Computed values

Sc-Au-In compound ScAuIn2 (P4/mmm, #123)
functional: r2SCAN
electric field gradient (EFG) Vzz at scandium nuclei: 0.27 ×10²¹ V/m²
EFG asymmetry (Sc): 0.00
abs(CQ) for Sc: 1.44 MHz
highest zero-field quadrupole resonance frequency of the Sc nuclei: 0.309 MHz
electric field gradient (EFG) Vzz at indium nuclei: 11.0 ×10²¹ V/m²
EFG asymmetry (In): 0.47

Zr-Ti-Pt compound Zr2TiPt (P4/mmm, #123)
functional: r2SCAN
shear modulus μ: 40.4 GPa
modulus of elasticity: 110 GPa
Poisson ratio: 0.36
volumetric mass density: 9.12 g/cc
bulk modulus −V(∂P/∂V): 130 GPa
universal anisotropy factor AU: 0.29

monoclinic Bi4Ti3O12, Cl on the O site (ClO), Wyckoff position 2a (0.22, 0.3, 0.19)
functional: r2SCAN with HSE06 band edges
remark: further charges may be stable
ZPL for capture of a valence-band hole (initial charge state 0): 3.27 eV

TlLaGeSe4 (Pbca, #61), Zr on the La site (ZrLa)
functional: r2SCAN+rVV10 with HSE06 band edges
E(0/1+) - E_VBM: 1.44 eV
E_CBM - E(0/1+): 0.55 eV
E(1-/0) - E_VBM: 1.55 eV
E_CBM - E(1-/0): 0.44 eV

Rb4AuOBr (I4mm)
functional: r2SCAN+rVV10 shifted to the HSE06 gap
no(589 nm): 1.82
refractive index n in the crystallographic c direction at λ = 589 nm: 2.08

lithium thallium manganese chloride (LiTl3Mn2Cl9) (P-3m1, #164)
functional: r2SCAN+U
Tl 6s electron count per atom (filled states): 2.0
occupied Tl 6s band center relative to the Fermi level: -3.36 eV
Tl 6p electron count per atom (filled states): 0.7
Mn 3d electron count per atom (filled states): 5.1
occupied Mn 3d band center relative to the Fermi level: -3.71 eV
Cl 3p electron count per atom (filled states): 5.5

AsSe2 (C2, #5)
functional: r2SCAN and r2SCAN+rVV10
ion-clamped dielectric constant: 10.1
ionic dielectric constant: 3.78
index of refraction (n): 3.17
refractive index anisotropy (Δn): 0.911
below-bandgap Fresnel reflectance: 0.271
high-frequency polarizability α∞: 14.2 Å³ per formula unit

Sc8C4N (R-3m, #166), dilute solid solution of iron
functional: r2SCAN
remark: it replaces Sc
ΔH_soln (at solute saturation): 1.22 eV
ΔV: -8.2 Å³ per solute atom
impurity magnetic moment: -3.0 μB

YScSi2O7 (C2, #5)
functional: r2SCAN
C44: 77.4 GPa
C55: 91.6 GPa
C66: 60.5 GPa
C15: -11.9 GPa
C25: 43.0 GPa
C35: 17.9 GPa

BAs(111)A (F-43m) on ZnO(0001)B (P6_3mc), lattice match 2
functional: r2SCAN+rVV10
ideal work of separation: 3.81 J/m2
minimum interfacial distance: 1.47 angstrom
interface dipole (ID): -0.469 eV

bismuth scandium oxide (Bi3ScO6) (P2_1/c, #14)
functional: r2SCAN
ion-clamped dielectric constant: 6.23
index of refraction (n): 2.50
refractive index anisotropy (Δn): 0.036
below-bandgap Fresnel reflectance: 0.183
high-frequency polarizability α∞: 22.2 Å³ per formula unit
highest polar longitudinal optical phonon frequency: 596 cm^-1

Sr2PdO3(001) (Immm) covered by ZrTe5(010) (Cmcm)
functional: r2SCAN+rVV10 with HSE06 band edges
remark: this method failed a lab check: a barrier's change between two metals on one substrate
Schottky barrier to the conduction band: 1.10 eV
Schottky barrier to the valence band: 0.93 eV

Pb2Te7O16 (P3, #143)
functional: HSE06
computed min. direct gap: 4.47 eV
volumetric mass density: 5.09 g/cc

nickel platinum silicide (Ni3Pt4Si) (I4/mmm, #139)
functional: r2SCAN
volume scaling exponent of the magnetic moment: 2.40
bulk modulus −V(∂P/∂V): 231 GPa

rubidium lithium cadmium oxide (RbLiCdO2) (P3m1, #156)
functional: PBEsol
computed energy gap: 1.25 eV

neodymium silver arsenide (NdAgAs2) (P4/nmm, #129)
functional: r2SCAN
interband contribution to ε2 at 3 eV: 10
interband contribution to ε2 at 5 eV: 8.3

InGaAlN3 (P3m1), at 5 GPa
functional: PET-MAD-S 1.6+D3(BJ) (machine-learned potential)
volume per atom: 12.0 Å³ per atom

FeCoMn (Pnma)
functional: PBEsol
volume per atom: 9.9 Å³ per atom

Sr7H12Br2 (P-6, #174), positive charge carriers (holes)
functional: r2SCAN with spin–orbit coupling
absolute Seebeck coefficient S(T = 600 K) at doping level N = 1e+18 cm⁻³: 757 μV K⁻¹
absolute Seebeck coefficient S(T = 600 K) at doping level N = 1e+19 cm⁻³: 559 μV K⁻¹
absolute Seebeck coefficient S(T = 600 K) at doping level N = 1e+20 cm⁻³: 361 μV K⁻¹
absolute Seebeck coefficient S(T = 600 K) at doping level N = 1e+21 cm⁻³: 169 μV K⁻¹

Si2Te (Cmcm, #63)
functional: vdW-DF-cx
ionisation energy of a free-standing layer: 4.10 eV
vacuum level offset ΔE_vac between the two sides of an isolated layer: 0.00 eV
computed bandgap difference ΔEg (isolated layer minus bulk crystal): 0.00 eV
total magnetic moment per area of an isolated single layer: 0 μB per nm²

zinc cobalt fluoride (ZnCo2F6) (P-31m, #162), temp. 300 K
functional: r2SCAN+U
median free path of the heat carriers: 19 nm
median phonon group velocity (heat-carrying modes): 2.8 km/s
median phonon lifetime (heat-carrying modes): 5.7 ps

PbTcO4Cl (C2/m)
functional: r2SCAN
r2SCAN band gap before spin-orbit correction: 2.42 eV

Ti4Ga2GeC (P-3m1, #164), superlattice period 1 + 1
functional: SevenNet-0 (machine-learned potential)
volume per atom: 15.2 Å³ per atom

Pnnm PtO2(010) on F-43m ZnTe(110)
functional: r2SCAN+rVV10 with HSE06 band edges
valence band offset of PtO2 with respect to ZnTe: -1.06 eV
conduction band offset of PtO2 with respect to ZnTe: -0.982 eV